Formula & Symmetry & System & Theory & Remark & Result & expt. \\
\hline
Y3Mg3IrPtCu & P-6 & - & r²SCAN & - & distance between the nearest magnesium and copper atoms 2.68 Å; distance between the nearest magnesium and iridium atoms 2.86 Å; distance between the nearest magnesium and platinum atoms 2.86 Å; distance between the nearest yttrium and iridium atoms 2.94 Å & - \\
WSBr4 & P-1 & at 1 GPa & rev-vdW-DF2 & doubtful & harmonic mean of the directional hole effective masses 1.326 m_0 & - \\
HgSO4 & Pmn21 & - & r²SCAN & - & max. phonon frequency 1188 1/cm; highest LO phonon frequency at Γ 1188 1/cm; phonon band center 447 1/cm; equivalent Debye temperature for the first phonon frequency moment 858 K; widest phononic band gap 315 1/cm; vibrational zero-point energy 83.2 meV per atom & - \\
MgFe3(P2O7)2 & P21/c & - & r2SCAN+U & - & density of states effective mass for electrons 22 m_0; effective density of states at the conduction band edge at 300 K 2.6e+21 cm^-3; spacing of the two lowest conduction bands in the spin channel of the CBM 0.00 eV; spin splitting between the conduction band edges 0.47 eV; density-of-states mass md* for holes 20 m_0; NV (300 K) 2.3e+21 cm^-3 & - \\
RuTiTaO6 & P42nm & - & r²SCAN & - & cell volume per atom 11.0 Å^3/atom & - \\
Au-Cu-Sn-Bi compound Au2Cu2Sn3Bi & P3m1 & (11-20) surface plane, slab thickness = 10.7 Å & r2SCAN+SOC & - & work function φ 4.38 eV & - \\
PbTcO4Cl & C2/m & - & r2SCAN+rVV10 shifted to the HSE06 gap & - & refractive index n (λ → ∞) 2.11; high-frequency dielectric constant 4.44; index of refraction n for 589 nm light 2.22; long-wavelength refractive-index anisotropy 0.137; birefringence at 589 nm 0.168; Abbe number 12 & - \\
zinc selenide ZnSe & - & migration of the bromine interstitial, -1 charge state & HSE & this method missed its lab check & migration energy barrier for 3D percolation 0.30 eV & - \\
HfPtSSe3 & P3m1 & at p = 6 GPa & LDA & - & electronic DOS in a window of about ±0.2 eV centered on the Fermi energy 0.183 states/eV per atom & - \\
SnTa2O6 & P-31m & - & HSE & - & valence-band Nv*K* at the HSE06 level 1.0; hole mass mh along the lowest-mass direction with the HSE06 hybrid functional 0.52 m_0; HSE06 hole effective mass along the heaviest direction 0.67 m_0; minimum vertical separation between the two highest valence bands near the VBM (HSE06) 2.77 eV; assured valence-band Fermi surface complexity factor Nv*K* from HSE06 1.0; assured m*_DOS,h (HSE06) 0.60 m_0 & - \\
Fe2Ni2Ga & R-3m & - & r²SCAN & - & Fe magnetic moment 2.86 μ_B; Ni magnetic moment 0.63 μ_B; Ga magnetic moment -0.05 μ_B & - \\
NaN3(01-12) with an In(101) overlayer & - & - & r2SCAN+rVV10 with HSE06 band edges & this method failed a lab check: a barrier's change between two metals on one substrate & ΦBn 2.60 eV; ΦBp 2.64 eV & - \\
SrPd2ZnGa & I-4m2 & - & r²SCAN & - & DOS at the Fermi level 0.39 per eV per atom & - \\
Ti3WMo2B4 & Amm2 & - & r²SCAN & - & cell volume per atom 11.4 Å^3/atom & - \\
sodium indium sulfide NaInS2 & Pna21 & - & r²SCAN & - & ionisation energy of a hydrogen-like donor 105.6 meV; effective Bohr radius of a hydrogenic donor 10.0 Å; static dielectric constant for point-charge screening 7.0 & - \\
Ga5Al3GeO14 & C2/m & (20-3) surface plane & r²SCAN & - & surface energy σ 1.31 J/m^2 & - \\
silver arsenide AgAs2 & P21/c & - & HSE06+SOC & - & intrinsic thermopower at 600 K -222 μV K⁻¹; intrinsic thermopower at 900 K -144 μV K⁻¹ & - \\
zirconium sulfide Zr5S2 & C2/c & - & r²SCAN & - & bulk elastic modulus 125 GPa & - \\
chalcopyrite AgGaS2 & I-42d & - & GGA-PBEsol & doubtful & mean electronic dielectric constant ε∞ 7.544; static refractive index n(0) averaged over directions 2.747 & electronic permittivity 5.7 (chalcopyrite), refractive index 2.4 (chalcopyrite, mid-infrared) \\
a-Ta2O5 & - & boron in an interstitial position, site-to-site average & HSE & this method missed its lab check; a learned potential made the glass & vertical transition level (+2 → +3) relative to the valence band maximum 2.92 eV; energy separation from the vertical +2 → +3 level up to the conduction band edge 1.98 eV; vertical transition level (+1 → +2) relative to the valence band maximum 2.57 eV; energy separation from the vertical +1 → +2 level up to the conduction band edge 2.32 eV & - \\
Hf-Nb-Mn compound Hf2NbMn & P4/mmm & - & r²SCAN & - & formation energy 0.04 eV/atom & - \\
GaAsP (P content 50%)/InGaP (In content 43.75%) heterojunction, pseudomorphic on GaAs(001) & - & - & HSE06+SOC & - & conduction band offset (In0.4375Ga0.5625P relative to GaAs0.5P0.5) -0.091 eV; valence band offset (GaAs0.5P0.5 relative to In0.4375Ga0.5625P) 0.312 eV; theoretical band gap of GaAs0.5P0.5 1.734 eV; theoretical band gap of In0.4375Ga0.5625P 1.955 eV & - \\
C40 TaSi2 & P6422 & rhenium-on-tantalum substitution, 1 in every 18 substituted & r²SCAN & - & substitution energy 0.79 eV & - \\
BaSrAs4 & Pm & - & r2SCAN+rVV10 & - & λ_dip (reflectance) 580 nm; reflectance R(λ_dip) 34 % & - \\